Compound  Symmetry  Case  Functional  K<sub>0</sub> [GPa]
CoAu<sub>3</sub>  Pm-3m  keeping the CoPt<sub>3</sub> lattice  EAM (force field)  279
Pd6Sb2P  P-62m  -  r2SCAN meta-GGA  138
ZrTiS<sub>6</sub>  Pm  -  r²SCAN+rVV10  43
CaMgMo2N6  P1  -  PET-OMAD-S (machine-learned potential)  91
SrAl2GeO6  C2/c  -  r2SCAN meta-GGA  58
Mn<sub>2</sub>Se<sub>3</sub>S  Pm  -  r²SCAN+rVV10  36
NbV8Al2  C2/m  -  r2SCAN meta-GGA  124
Ag<sub>2</sub>ZnF<sub>8</sub>  P4/mcc  -  r2SCAN meta-GGA  43
Sc<sub>2</sub>NH<sub>2</sub>  P-3m1  -  r2SCAN meta-GGA  144
Hf<sub>3</sub>Ni<sub>2</sub>Zn<sub>3</sub>  P-62m  -  r2SCAN meta-GGA  134
Pt<sub>3</sub>AuB  R-3m  -  r2SCAN meta-GGA  214
HfOs<sub>2</sub> Laves phase  -  -  r2SCAN meta-GGA  290
SrAu<sub>2</sub>SiS<sub>4</sub>  I222  -  r²SCAN+rVV10  37
Ba<sub>3</sub>In<sub>2</sub>Zn  P4/mmm  -  PET-OMAD-S (machine-learned potential)  25
UZrMo4  R3m  -  r2SCAN meta-GGA  168
C36 HfZn2  P63/mmc  -  r2SCAN meta-GGA  122
BaCa<sub>3</sub>Zn<sub>4</sub>  P4/mmm  -  r2SCAN meta-GGA  31
CdAs<sub>2</sub>  I4<sub>1</sub>22  -  r2SCAN meta-GGA  44
HoAl3C3  P63/mmc  -  r2SCAN meta-GGA  170
Co<sub>5</sub>RuCu  I4mm  -  SevenNet-0 (machine-learned potential)  161
ZnMnTeO<sub>6</sub>  P-31c  -  r²SCAN+U  151
CaCu5-type GdFe<sub>5</sub>  P6/mmm  -  r2SCAN meta-GGA  117
MgMnRhPt  F-43m  -  MACE-MPA-0 (machine-learned potential)  155
Fe7Si2  P-3m1  -  r2SCAN meta-GGA  186